Computed values

Task: estimate the LDA result for Hf<sub>3</sub>S<sub>4</sub>Se<sub>2</sub> [P3m1].
Answer: mean electron effective mass 0.54 electron masses

Q: What does r2SCAN with spin–orbit coupling give for electrons in ZrP2O6F2 [P-3m1]?
A: The Seebeck coefficient at 600 K (doping 1e+18 per cm³) is -657 μV/K, the Seebeck coefficient at 600 K (doping 1e+19 per cm³) is -459 μV/K, the Seebeck coefficient at 600 K (doping 1e+20 per cm³) is -263 μV/K and the Seebeck coefficient at 600 K (doping 1e+21 per cm³) is -89 μV/K.

Q: What does HSE06+BSE give for Rb<sub>2</sub>LaReN<sub>4</sub> [I-4] (remark: doubtful)?
A: The binding energy of the lowest direct exciton is 0.555 eV and the energy of the lowest bright exciton is 2.506 eV.

Task: estimate the PET-OMat-S (machine-learned potential) result for La<sub>9</sub>Ni<sub>2</sub>Sn<sub>3</sub> [P-3m1].
Answer: bulk modulus 38 GPa

Task: estimate the r²SCAN result for Nb<sub>3</sub>V<sub>3</sub>Ir<sub>2</sub> [R32].
Answer: shear modulus 116 GPa, Young's modulus 299 GPa, Poisson ratio 0.29, density 11.1 g/cm³, hydrostatic bulk modulus 241 GPa and universal anisotropy index 0.33

Task: estimate the r²SCAN result for CuAu3Al2 [C2/m].
Answer: colour CIELAB (L*) 83, colour CIELAB (a*) 1, colour CIELAB (b*) 2 and colour CIELAB (C*) 3

Q: What does PBEsol give for a neutral Na vacancy (V<sub>Na</sub>) in RbKNaSb [F-43m] (cell size N<sub>atoms</sub> = 32) (remark: doubtful: the moment doesn't fit the electron count, so bands are partly filled on this k-mesh)?
A: The net spin moment of the cell is 0.781 μB and the largest spin moment on one atom is 0.045 μB.

Q: What does r2SCAN+rVV10 give for C<sub>8</sub>H<sub>18</sub>I<sub>4</sub>Si<sub>2</sub> [P-1]?
A: The mean electron effective mass is 0.71 electron masses.